Calculated properties

compound & symmetry & method & bandgap (r2SCAN, SOC included) [eV] \\
\hline
NaTaN$_{2}$ & R$\bar{3}$m & r2SCAN + SOC & 1.58 \\
CaZnOSe & Pnma & r2SCAN + SOC & 2.63 \\